Calculated properties

r2SCAN predicts that Nb2O3 (diniobium trioxide) (C2/c) has a magnetic moment of 0.00 μB per formula unit.